DFT results

[r²SCAN] orthorhombic AlGa2InO6 (Pbca): magnetic moment = 0.00 μB per formula unit
[LDA] Heusler SnRu2Mn (remark: not the ground state): magnetic moment per formula unit = 3.06 μB
[r2SCAN+U+rVV10] trigonal Mg4NiO6H2 (P-3m1): total spin moment = 2.00 μB per formula unit
[r²SCAN] rhombohedral Pt5NiSr3 (R-3m) (remark: the magnetic order is undecided): total magnetization per formula unit = 0.53 Bohr magnetons
[r2SCAN+U] trigonal Mn2ZnBa6Cl6F12 (P-3): total spin moment = 10.00 μB/formula unit
[PBE0] BaHfF6 (Fm-3m): magnetic moment = 0.00 μB/formula unit
[HSE06] Ni2Ge3O8 (C2/m) (remark: other calculations of this phase find no net moment): magnetic moment = 4.00 μB per formula unit
[r²SCAN] orthorhombic BeK2H4 (Pnma): net magnetic moment = 0.00 μB per formula unit